Crystal, Space group, Functional, Remark, Result
BiGe2SbSe5, "P3m1, no. 156", rev-vdW-DF2, -, cell volume (Z = 1) 230.4 Å³
V2Ta, "P-3m1, no. 164", PBEsol, -, cell volume V (3 atoms) 43.90 Å³
Sc2TeSe, "P1, no. 1", SevenNet-l3i5 (machine-learned potential), -, unit cell volume 371.5 Å³; number of formula units Z 4
BiInO3, Pnma, r2SCAN, -, cell volume (Z = 4) 274.8 Å³; volume per atom 13.74 Å³
NbSi7C8, "P3m1, no. 156", GFN1-xTB (tight binding), -, unit-cell volume 185.6 Å³; number of atoms in the cell 16
Ti3VO8, "C2/m, no. 12", PBEsol, -, volume of the unit cell 243.9 Å³; number of formula units Z 2
β1-NiZn, -, r2SCAN, -, cell volume (2 atoms) 23.12 Å³
Ga4SeS3, P3m1, r²SCAN+rVV10, -, unit-cell volume (8 atoms) 178.6 Å³; volume per atom 22.32 Å³
HfV3O6, R-3, r2SCAN, -, "unit cell volume (hexagonal axes, Z = 6) 711.3 Å³; volume per atom 11.86 Å³"
Ti2Ta2AgCu5, "P4mm, no. 99", EAM (force field), doubtful: it relaxed to a cell whose proportions differ from the given one's by over 8%, volume of the unit cell (10 atoms) 150.3 Å³
Ta4ZnAlN2, "P-6m2, no. 187", r2SCAN, -, unit-cell volume (Z = 1) 109.7 Å³
Ba3MnSb2O6, "P-3m1, no. 164", PET-OMat-S (machine-learned potential), -, unit cell volume (Z = 1) 219.8 Å³; volume per atom 18.32 Å³
YSi3O, "P-3m1, no. 164", r2SCAN, -, cell volume V 183.9 Å³; number of atoms in the cell 10
PdIrGeSi, "P4mm, no. 99", r²SCAN+SOC, -, unit cell volume (Z = 1) 59.67 Å³; volume per atom 14.92 Å³
Mg2STe, P3m1, PET-OMAD-S (machine-learned potential), -, cell volume V (8 atoms) 220.3 Å³
PtCu5, "P2/m, no. 10", MACE-MPA-0 (machine-learned potential), -, cell volume 76.59 Å³; number of atoms in the cell 6